Ni₂CuSn₃ (No. 167) / PBEsol / cell volume V (hexagonal axes, Z = 6): 618.5 Å³
BeIr (No. 221) / r2SCAN / conventional cell volume (2 atoms): 21.58 Å³
GaZn₂Ge₂As₅ (No. 5) / r2SCAN / conventional cell volume: 452.0 Å³ / number of formula units Z: 2
HfTe (No. 187) / r2SCAN / conventional cell volume: 46.88 Å³ / number of atoms in the cell: 2
Fe₂BaSe₄ (No. 87) / SevenNet-l3i5 (machine-learned potential) (remark: not the ground state) / unit cell volume: 338.1 Å³ / number of atoms in the cell: 14
CsCdI3 (C2/m) / HSE06 / volume of the unit cell: 1181 Å³ / number of atoms in the cell: 20
InZnNaCl₄ (No. 62) / r2SCAN+rVV10 / volume of the conventional unit cell: 722.7 Å³ / number of formula units Z: 4
Ge / PET-OMAD-S (machine-learned potential) / volume of the conventional unit cell: 182.4 Å³ / number of atoms in the cell: 8